BaYO(BO3) (space group Pmma)
functional: r2SCAN
cell volume V (Z = 2): 204.5 Å³

ZnLaYAl (space group F-43m)
functional: MACE-MPA-0 (machine-learned potential)
unit cell volume: 403.8 Å³
number of atoms in the cell: 16

Mg3Hg2SeTe4 (space group Cm)
functional: r2SCAN
cell volume: 659.7 Å³
number of formula units Z: 2
volume per atom: 32.99 Å³

Hg6S2Se3Te (space group Pm)
functional: PBEsol
unit cell volume (Z = 1): 344.2 Å³
volume per atom: 28.68 Å³

In3O4 (space group Fd-3m)
functional: r2SCAN
volume of the conventional unit cell: 795.2 Å³
number of formula units Z: 8

yttrium(III) oxide (Y2O3) (space group Pbcn)
functional: PET-MAD-S 1.6+D3(BJ) (machine-learned potential)
unit cell volume: 279.9 Å³
number of formula units Z: 4

Zr2Ti2GeSi (space group P4mm)
functional: LAK
conventional cell volume: 110.6 Å³
number of formula units Z: 1
volume per atom: 18.43 Å³

Mo6B3C (space group Amm2)
functional: MS-B86bl
volume of the conventional unit cell (Z = 2): 225.0 Å³
volume per atom: 11.25 Å³

Ca2LaBiO6 (space group C2/m)
functional: MACE-MPA-0 (machine-learned potential)
cell volume (Z = 2): 312.6 Å³

Ge3Si5 (space group Cm)
functional: GFN1-xTB (tight binding)
volume of the unit cell: 382.4 Å³
number of formula units Z: 2

ScAl2Ga3As6 (space group P31m)
functional: r2SCAN
unit cell volume (Z = 1): 285.7 Å³

V2Co2Rh (space group P4/mbm)
functional: r2SCAN
volume of the unit cell (Z = 2): 120.4 Å³

Ca3MgFe2O9 (space group P-3m1)
functional: HSE06
volume of the conventional unit cell: 159.9 Å³
number of atoms in the cell: 15

NbAg2 (space group Cmme)
functional: r2SCAN
cell volume V: 210.2 Å³
number of formula units Z: 4

AgZn5 (space group Cmmm)
functional: PET-OMat-S (machine-learned potential)
volume of the conventional unit cell (12 atoms): 184.9 Å³

MgAu12Zn6 (space group R-3)
functional: r2SCAN
volume of the conventional unit cell (hexagonal axes): 935.9 Å³
number of atoms in the cell: 57
volume per atom: 16.42 Å³

NiCu3 (space group I4/mmm)
functional: PET-OMat-S (machine-learned potential)
unit cell volume: 91.80 Å³
number of formula units Z: 2

HgMg5S4Se2 (space group Cm)
functional: PET-OMAD-S (machine-learned potential)
conventional cell volume (Z = 2): 578.0 Å³
volume per atom: 24.09 Å³

NiVO(AsO4) (space group Pnma)
functional: r2SCAN+U
volume of the unit cell: 369.6 Å³
number of atoms in the cell: 32
volume per atom: 11.55 Å³

CoNi3Si4 (space group Pmc2_1)
functional: GFN1-xTB (tight binding)
remark: doubtful: it relaxed to a cell whose proportions differ from the given one's by over 8%
unit cell volume: 213.0 Å³
number of formula units Z: 2
volume per atom: 13.31 Å³

Hg2AgAlTe4 (space group I-42m)
functional: PET-OMAD-S (machine-learned potential)
unit cell volume (Z = 2): 516.4 Å³
volume per atom: 32.28 Å³

Cu2HgSnS4 (space group I-4)
functional: PET-OMat-S (machine-learned potential)
cell volume V (Z = 2): 350.0 Å³

BiSbSe3 (space group Cm)
functional: PBE+D3(BJ)
volume of the unit cell: 535.2 Å³
number of formula units Z: 4
volume per atom: 26.76 Å³

Sr2Rh3P3 (space group Immm)
functional: r2SCAN
unit cell volume: 579.2 Å³
number of atoms in the cell: 32